Computed values

## ilmenite lithium niobate, under +1.5% shear between [1-100] and [11-20]
DFT-PBEsol results
E_strained − E_unstrained: 0.429 meV/atom
τ_shear: 0.828 GPa

## Ca2La4Bi3N2 (calcium lanthanum bismuth nitride) (I4/mmm, tetragonal)
r2SCAN+rVV10 results
C11: 103 GPa
C12: 43.4 GPa
C13: 31.1 GPa
C33: 105 GPa
C44: 23.1 GPa
C66: 36.9 GPa

## C3H12AlN (R3m, rhombohedral), +1.2% biaxial strain parallel to (11-20)
HSE06+BSE results
Eb (lowest direct exciton): 2.089 eV
E_opt (first bright exciton): 4.707 eV
n(589 nm) with excitonic effects: 1.702

## Hg3S2Se (R3m, rhombohedral)
PET-OMat-S (machine-learned potential) results
Hill-averaged shear modulus GH: 15.78 GPa
aggregate Young's modulus Y (VRH): 42.40 GPa
elastic stiffness coefficient c11: 66.96 GPa
elastic stiffness coefficient c12: 36.37 GPa
elastic stiffness coefficient c13: 30.54 GPa
elastic stiffness coefficient c33: 77.33 GPa